cubic yttrium sesquioxide, (H_i–V_O) defect complex / DFT-r2SCAN (remark: the atom fills the vacancy) / trap level E_t − E_v (3+/+) 1.11 eV / trap level E_t − E_v (+/−) 4.14 eV
HgCd2S3 (space group Cc), Hg vacancy / r2SCAN+rVV10 with HSE06 band edges (remark: further charges may be stable) / trap level E_t − E_v (2+/0) 0.53 eV / trap depth E_c − E_t (2+/0) 0.99 eV / trap level E_t − E_v (0/−) 0.64 eV / trap depth E_c − E_t (0/−) 0.88 eV / trap level E_t − E_v (−/2−) 0.69 eV / trap depth E_c − E_t (−/2−) 0.83 eV
rhombohedral ZnGa4As4S (space group No. 160), O_As, 3a site at (0, 0, 0.95) / r2SCAN with HSE06 band edges / trap level E_t − E_v (+/0) 1.10 eV / trap depth E_c − E_t (+/0) 0.33 eV / trap level E_t − E_v (0/−) 1.21 eV / trap depth E_c − E_t (0/−) 0.22 eV
CuIn2PS2 (space group I-4m2), S on P's site / DFT-HSE06 / trap level E_t − E_v (+/0) 0.97 eV / trap depth E_c − E_t (+/0) 0.01 eV
monoclinic ordered CuAlTe1.5S0.5 (space group No. 5), H_i / r2SCAN+rVV10 with HSE06 band edges / trap level E_t − E_v (+/−) 0.56 eV / trap depth E_c − E_t (+/−) 1.50 eV
monoclinic ordered AgGaTe1.5Se0.5 (space group No. 5), Fe_Ga / r2SCAN+rVV10 with HSE06 band edges / trap level E_t − E_v (0/−) 0.71 eV / trap depth E_c − E_t (0/−) 0.55 eV
w-aluminium nitride, (Sc_Al–S_N) defect complex / PBE0 / trap level E_t − E_v (+/0) 5.27 eV
monoclinic strontium gallate (SrGa2O4) (space group No. 4), O_i / r2SCAN with HSE06 band edges / trap level E_t − E_v (2+/+) 0.81 eV / trap depth E_c − E_t (2+/+) 4.00 eV / trap level E_t − E_v (+/0) 1.39 eV / trap depth E_c − E_t (+/0) 3.42 eV / trap level E_t − E_v (0/−) 2.82 eV / trap depth E_c − E_t (0/−) 1.99 eV
stannite Cu2ZnSiTe4 (space group I-42m), Tb on Cu's site / r2SCAN+rVV10 with HSE06 band edges (remark: further charges may be stable; 4f levels left out) / trap level E_t − E_v (2+/+) 0.46 eV / trap depth E_c − E_t (2+/+) 0.57 eV / trap level E_t − E_v (+/0) 0.56 eV / trap depth E_c − E_t (+/0) 0.47 eV
hexagonal zinc monoxide (ZnO) (space group No. 186), In_Zn, Wyck. 2b, frac. coords. 1/3 2/3 0.17 / DFT-HSE06 / trap level E_t − E_v (+/0) 2.41 eV / trap depth E_c − E_t (+/0) 0.03 eV [measured: ZnO (wurtzite, P63mc): defect level below the conduction band 63.2 meV (for In, donor, Zn site, liquid-helium temperature)]
cubic ordered In0.875Al0.125P (space group No. 216), Mg_In, 24g site at (0.0, 0.25, 0.25) / r2SCAN+rVV10 with HSE06 band edges / trap level E_t − E_v (0/−) 0.06 eV / trap depth E_c − E_t (0/−) 1.64 eV
monoclinic Rb2SbB3O8 (space group No. 14), V_Rb, at (0.25, 0.1, 0.02) on a 4e lattice site / DFT-HSE06 (remark: further charges may be stable) / trap level E_t − E_v (0/−) 0.91 eV / trap depth E_c − E_t (0/−) 4.76 eV
monoclinic LaSbS2Br2 (space group No. 14), V_Br, at (0.42, 0.12, 0.37) on a 4e lattice site / DFT-HSE06 (remark: further charges may be stable) / trap level E_t − E_v (+/0) 2.35 eV / trap depth E_c − E_t (+/0) 0.64 eV / trap level E_t − E_v (0/−) 2.47 eV / trap depth E_c − E_t (0/−) 0.52 eV
Ag2BeSnSe4 (space group I-42m), Sn on Be's site / r2SCAN+rVV10 with HSE06 band edges (remark: further charges may be stable) / trap level E_t − E_v (2+/0) 0.57 eV / trap depth E_c − E_t (2+/0) 0.16 eV
monoclinic LaSiP3 (space group No. 14), V_P, at (0.32, 0.71, 0.74) on a 4e lattice site / r2SCAN with HSE06 band edges (remark: further charges may be stable) / trap level E_t − E_v (+/0) 1.25 eV / trap depth E_c − E_t (+/0) 0.02 eV
tetragonal BeCN2 (space group No. 119), S_N / DFT-HSE06 / trap level E_t − E_v (+/−) 2.17 eV / trap depth E_c − E_t (+/−) 2.84 eV / trap level E_t − E_v (−/2−) 4.46 eV / trap depth E_c − E_t (−/2−) 0.54 eV
a-Ti33.33O66.67 (at.%), Y_Ti, site average / DFT-HSE06 (remark: this method failed its lab check; a learned potential made the glass) / trap level E_t − E_v (0/−) 1.23 eV / trap depth E_c − E_t (0/−) 3.01 eV
γ-tantalum oxide nitride, Si_N, 4i site at (0.05, 0, 0.86) / DFT-HSE06 (remark: further charges may be stable) / trap level E_t − E_v (3+/+) 2.90 eV / trap depth E_c − E_t (3+/+) 0.48 eV / trap level E_t − E_v (+/−) 3.03 eV / trap depth E_c − E_t (+/−) 0.35 eV
triclinic Cu2ZnSnSeS3 (space group No. 1), Mg_Cu, 1a site at (0.21, 0.74, 0.47) / r2SCAN with HSE06 band edges / trap level E_t − E_v (+/0) 1.14 eV / trap depth E_c − E_t (+/0) 0.01 eV
tetragonal ordered BeSn0.5Ge0.5P2 (space group No. 82), Be_Ge / r2SCAN with HSE06 band edges (remark: further charges may be stable) / trap level E_t − E_v (−/2−) 0.18 eV / trap depth E_c − E_t (−/2−) 1.45 eV
RbBe2P3O10 (space group C2/c), O vacancy, site 8f at 0.2 0.12 0.6 / DFT-HSE06 (remark: further charges may be stable) / trap level E_t − E_v (2+/0) 2.34 eV / trap depth E_c − E_t (2+/0) 5.26 eV
tetragonal PbTiO3 (space group P4mm), Ti vacancy / DFT-HSE06 / trap level E_t − E_v (0/−) 0.49 eV / trap depth E_c − E_t (0/−) 2.63 eV
monoclinic Bi2O2(SO4) (space group No. 15), V_O, frac. coords [0.25, 0.47, 0.62], Wyckoff symbol 8f / r2SCAN with HSE06 band edges (remark: further charges may be stable) / trap level E_t − E_v (2+/0) 2.47 eV / trap depth E_c − E_t (2+/0) 1.57 eV
orthorhombic BaAl4O7 (space group No. 62), Eu_Ba / DFT-HSE06 / trap level E_t − E_v (+/0) 2.31 eV / trap depth E_c − E_t (+/0) 3.73 eV
monoclinic Ba2GeP2 (space group No. 14), Si_P, at (0.24, 0.1, 0.67) on a 4e lattice site / DFT-HSE06 / trap level E_t − E_v (+/0) 0.06 eV / trap depth E_c − E_t (+/0) 0.88 eV / trap level E_t − E_v (0/−) 0.51 eV / trap depth E_c − E_t (0/−) 0.43 eV
monoclinic calcium dihydrogen pyrophosphate (CaH2P2O7) (space group No. 15), Ca_i / DFT-HSE06 (remark: further charges may be stable) / trap level E_t − E_v (2+/0) 4.96 eV / trap depth E_c − E_t (2+/0) 2.74 eV
InAsSe3 (space group C2/m), Se vacancy, site 4i at 0.43 0 0.81 / DD-RSH-CAM (remark: further charges may be stable) / trap level E_t − E_v (2+/+) 0.85 eV / trap depth E_c − E_t (2+/+) 0.35 eV / trap level E_t − E_v (+/0) 1.06 eV / trap depth E_c − E_t (+/0) 0.15 eV
Sr2NdTaO6 (space group P21/c), Sr on Nd's site / r2SCAN with HSE06 band edges (remark: 4f levels left out) / trap level E_t − E_v (0/−) 1.07 eV / trap depth E_c − E_t (0/−) 4.20 eV
amorphous La2Hf2O7, interstitial O, mean over sites / DFT-HSE06 (remark: this method failed its lab check; a learned potential made the glass) / trap level E_t − E_v (0/2−) 1.75 eV / trap depth E_c − E_t (0/2−) 3.58 eV
β-gallium sesquioxide, (Li_Ga–F_O) defect complex / DFT-HSE06 / trap level E_t − E_v (2+/+) 0.29 eV / trap depth E_c − E_t (2+/+) 3.89 eV / trap level E_t − E_v (+/0) 1.05 eV / trap depth E_c − E_t (+/0) 3.13 eV / trap level E_t − E_v (0/−) 1.34 eV / trap depth E_c − E_t (0/−) 2.84 eV
monoclinic ordered Ga0.75Al0.25N (space group No. 8), Si_Al / DFT-HSE06 (remark: further charges may be stable) / trap level E_t − E_v (+/0) 3.69 eV / trap depth E_c − E_t (+/0) 0.04 eV
orthorhombic aluminium trifluoride (AlF3) (space group No. 63), S_F, 16h site at (0.18, 0.11, 0.53) / DFT-HSE06 (remark: further charges may be stable) / trap level E_t − E_v (3+/2+) 1.29 eV / trap depth E_c − E_t (3+/2+) 8.97 eV / trap level E_t − E_v (2+/+) 2.61 eV / trap depth E_c − E_t (2+/+) 7.65 eV / trap level E_t − E_v (+/0) 3.47 eV / trap depth E_c − E_t (+/0) 6.78 eV